Calculated properties

Q: What does r2SCAN give for U4Co3Ni (Pmm2)?
A: The density is 14.49 g/cm³, the energy above competing phases is 183 meV/atom, the cohesive energy is 5.13 eV/atom and the states at Fermi level is 0.97 per eV per atom.

Task: estimate the r2SCAN result for trigonal Sc2TiAl (P3m1).
Answer: density 3.38 g/cm³, energy above competing phases 37 meV/atom, cohesive energy 4.34 eV/atom and states at Fermi level 0.85 per eV per atom

Task: estimate the rVV10 result for monoclinic ZnGa2S4 (zinc thiogallate) (C2/m).
Answer: density 3.759 g/cm³, mean distance to the nearest neighbour 2.312 Å, lattice constant a 6.467 Å, lattice constant b 3.734 Å, lattice constant c 12.19 Å and β of the conventional cell 90.04 °
In experiments on ZnGa2S4 (phase not stated), the density is 3.8 g/cm³ (defect chalcopyrite structure uncertain).

Task: estimate the r2SCAN+rVV10 result for K3GaTe3 (P21/c).
Answer: density 3.67 g/cm³, energy above competing phases 5 meV/atom and cohesive energy 2.93 eV/atom

Task: estimate the r2SCAN+rVV10 result for monoclinic BaAg2GeSeS3 (Cm).
Answer: density 5.20 g/cm³

Q: What does r2SCAN+rVV10 give for Nb0.47Bi0.24La0.15Zn0.14O1.9 glass (remark: a learned potential made the glass)?
A: The density is 6.13 g/cm³.

Task: estimate the r2SCAN result for orthorhombic YPdGa (Pnma).
Answer: density 7.48 g/cm³, energy above competing phases -44 meV/atom, cohesive energy 4.64 eV/atom and states at Fermi level 0.56 per eV per atom

Q: What does r2SCAN give for orthorhombic RbPdF5 (Imma)?
A: The density is 3.94 g/cm³.

Q: What does r2SCAN+U give for monoclinic MgV4O10 (P2_1)?
A: The density is 3.36 g/cm³ and the energy above competing phases is 50 meV/atom.

Q: What does r2SCAN give for tetragonal ordered CaIn0.5Ga3.5 (P-4m2)?
A: The density is 5.44 g/cm³.

Q: What does r2SCAN give for orthorhombic ordered ZrSe0.5S0.5 (Imma)?
A: The density is 6.271 g/cm³, the mean distance to the nearest neighbour is 2.671 Å, the lattice constant a is 5.129 Å, the lattice constant b is 5.133 Å, the lattice constant c is 11.81 Å and the mean distance from S to its 6 nearest neighbours is 2.755 Å.

Q: What does r2SCAN+rVV10 give for Si0.64Al0.21B0.15OxNy glass (N/(N+O) = 0.47) (remark: a learned potential made the glass)?
A: The density is 2.650 g/cm³, the Young's modulus is 137.869 GPa, the mean coordination of the cations is 3.865, the mean bond length is 1.694 Å and the formation energy is -1.967 eV/atom.

Task: estimate the r2SCAN result for Cr2Si (P-62m) (no spin).
Answer: density 6.25 g/cm³, cohesive energy 3.83 eV/atom and states at Fermi level 0.758 per eV per atom

Q: What does r2SCAN give for orthorhombic AcTh2P3 (Immm)?
A: The density is 8.04 g/cm³, the energy above competing phases is 30 meV/atom, the cohesive energy is 5.98 eV/atom and the states at Fermi level is 0.45 per eV per atom.

Task: estimate the a learned potential result for amorphous Sb13As11Si6S53.9Se16.1 (remark: the network and its density may be an artifact of the potential).
Answer: density 3.285 g/cm³ and number density 35.486 atoms/nm³

Task: estimate the r2SCAN result for monoclinic Sr2MgMoO6 (strontium magnesium molybdate) (P2_1/c).
Answer: density 5.28 g/cm³

Q: What does r2SCAN give for orthorhombic ZrRu2Si2 (Pbca) (non-spin-polarized)?
A: The density is 7.83 g/cm³, the cohesive energy is 6.37 eV/atom and the states at Fermi level is 0.133 per eV per atom.

Q: What does PBEsol give for orthorhombic copper germanium selenide?
A: The density is 5.696 g/cm³, the mean distance to the nearest neighbour is 2.374 Å, the lattice constant a is 3.977 Å, the lattice constant b is 11.67 Å, the lattice constant c is 5.487 Å and the mean distance from the Se site to its 4 nearest neighbours is 2.399 Å.
In the lab, it shows a density of 5.65 g/cm³ and a = 5.589, c = 5.485 Å (298 K, on the paper's own axes).

Q: What does r2SCAN+rVV10 give for amorphous Si89Sr11 oxynitride with 63% N (remark: a learned potential made the glass)?
A: The density is 3.021 g/cm³, the Young's modulus is 146.596 GPa, the mean coordination of the cations is 4.332, the mean bond length is 1.902 Å and the formation energy is -1.753 eV/atom.

Q: What does r2SCAN+U give for tetragonal TaWO2F4 (I4/m)?
A: The density is 6.21 g/cm³ and the energy above competing phases is 166 meV/atom.

Task: estimate the r2SCAN result for orthorhombic CaCd2PdPt (Cmcm).
Answer: density 8.759 g/cm³, mean distance to the nearest neighbour 2.765 Å, lattice constant a 5.891 Å, lattice constant b 12.36 Å, lattice constant c 5.900 Å and mean distance from the Cd site to its 8 nearest neighbours 2.852 Å

Q: What does r2SCAN give for trigonal Al6ON3 (P3m1)?
A: The density is 2.86 g/cm³, the energy above competing phases is 180 meV/atom, the cohesive energy is 5.23 eV/atom and the states at Fermi level is 0.14 per eV per atom.

Task: estimate the r2SCAN result for rhombohedral Tl2BiInSe4 (R-3m).
Answer: density 7.58 g/cm³, energy above competing phases 22 meV/atom and cohesive energy 2.94 eV/atom

Q: What does a learned potential give for amorphous Al41Si41Ta18 oxynitride with 38% N?
A: The density is 4.063 g/cm³, the number density is 79.730 atoms/nm³ and the mean coordination of the cations is 4.345.